Simulation summary

compound; symmetry; method; result
Cs2NaRuCl6; P-3m1, #164; r2SCAN+rVV10; "cell volume V 278.6 Å³; number of formula units Z 1"
CsFePdF6; Pmmm, #47; r2SCAN+U; "cell volume V 145.1 Å³; number of formula units Z 1"
Pt5In4Al2; P3m1, #156; DFT-r2SCAN; cell volume V (Z = 1) 194.9 Å³
HfNiGa; I4mm, #107; r2SCAN+rVV10; "cell volume V 89.94 Å³; number of atoms in the cell 6"
Mg3Bi2; R-3c; DFT-PBEsol; "cell volume V (hexagonal axes) 840.4 Å³; number of formula units Z 6"
LiNbO3-type FeGaO3; R3c, #161; r2SCAN+U; cell volume V (hexagonal axes, Z = 6) 297.6 Å³
Rb2Mg17Te18; P-4m2, #115; r2SCAN+rVV10; "cell volume V 1255 Å³; number of atoms in the cell 37"
Na2CaNI; P4/mmm; LAK; cell volume V (5 atoms) 114.6 Å³
K6OBr4; R-3c, #167; MACE-MPA-0+D3(BJ) (machine-learned potential); "cell volume V (hexagonal axes, 66 atoms) 2130 Å³; volume per atom 32.27 Å³"
CrTa4VB6; P2/m, #10; DFT-r2SCAN; "cell volume V 133.6 Å³; number of atoms in the cell 12; volume per atom 11.13 Å³"
Ba2AuO2I; R-3m, #166; PET-OMAD-S (machine-learned potential); "cell volume V (hexagonal axes) 504.1 Å³; number of atoms in the cell 18"
BaLa2SnOSe; P4/nmm; r2SCAN+rVV10; cell volume V (Z = 2) 356.5 Å³